DFT results

r2SCAN+U gives Ba4Mn2O7 (No. 64) (temperature: 600 K) an a-axis κ_ph within one 100 nm crystallite of 1.7 W/(m K), a b-axis lattice thermal conductivity of a single 100 nm grain of 2.1 W/(m K) and a c-axis lattice thermal conductivity of a single 100 nm grain of 2.1 W/(m K).